With HSE06, we obtain for a configurationally random alloy of Zn$_{0.25}$Cd$_{0.75}$TiO$_{3}$ (R-3) a separation between the VBM and the conduction-band edge close to wave vector (0.09, 0.39, 0.33) of 4.82 eV, a separation between the VBM and the conduction-band edge close to wave vector (0.13, 0.11, 0.35) of 4.85 eV, an energy gap to the conduction band edge at the Γ point of 4.91 eV and a separation between the VBM and the conduction-band edge close to wave vector (0, 0, 0.52) of 5.02 eV. With r2SCAN + spin-orbit coupling, we obtain for Al$_{3}$CoTi$_{3}$Ge$_{2}$ (P-62m) a μ₀M_spin of 0.17 T.